When TlLiCd3O4 (space group Cm) is calculated with hybrid DFT (HSE06), the calculated smallest valence-to-conduction band gap at the same k-point is 2.258 eV. We ran r2SCAN+rVV10 with HSE06 band edges on FeAl3Si2 (110) (Pbcn) on a PbTiO3 (100) (P4mm) substrate (remark: this method failed a lab check: a barrier's change between two metals on one substrate) and found that its n-type SBH is 0.31 eV and its p-type SBH is 2.55 eV. We ran DFT (r2SCAN) on KInCl2F2 (space group P4/mmm) and found that its number of electrons in occupied 3p states per Cl atom is 5.6, its occupied Cl 3p band centre relative to the VBM is -0.75 eV, its number of electrons in occupied 2p states per F atom is 5.6 and its occupied F 2p band centre relative to the VBM is -2.61 eV. When the (001) surface of Hf7ZrO16 (space group P-1) (ending in 2 O over 2 Hf, 2 O, 2 O, 2 Hf, 2 O, 2 O and HfZr, from the bulk band edges) is calculated with DFT (r2SCAN), the surface ionization potential is 6.91 eV.